Simulation summary

Calculations on In2PAs (space group P-4m2) with revPBE+D3(BJ) yield a volume of the conventional unit cell of 106.1 Å³ and a number of formula units Z of 1.

Calculations on Sr2ON2 (space group I41/amd) with r²SCAN yield a volume of the conventional unit cell of 645.2 Å³ and a number of atoms in the cell of 40.

Calculations on hexagonal FeMnAs (space group P-62m) with GGA-PBEsol yield a volume of the conventional unit cell of 111.7 Å³ and a number of formula units Z of 3.

Calculations on tetragonal Ga<sub>4</sub>As<sub>3</sub>Bi (space group P-4m2) with GFN1-xTB (tight binding) yield a volume of the conventional unit cell (8 atoms) of 216.9 Å³.

With WC, we obtain for trigonal Sn<sub>2</sub>PdAu (space group P-3m1) a volume of the conventional unit cell (4 atoms) of 85.49 Å³ and a volume per atom of 21.37 Å³.

With r2SCAN+rVV10, we obtain for monoclinic SbB<sub>3</sub>N<sub>3</sub>F<sub>3</sub> (space group P2<sub>1</sub>) a volume of the conventional unit cell (20 atoms) of 247.8 Å³ and a volume per atom of 12.39 Å³.

Calculations on triclinic Ir<sub>8</sub>MgCu<sub>8</sub>Sr<sub>15</sub>O<sub>48</sub> (space group P1) with r2SCAN+U yield a volume of the conventional unit cell (Z = 1) of 984.0 Å³.

With r²SCAN, we obtain for tetragonal Zn<sub>2</sub>Sn<sub>3</sub>S<sub>5</sub> (space group I4/mmm) a volume of the conventional unit cell of 445.9 Å³, a number of atoms in the cell of 20 and a volume per atom of 22.29 Å³.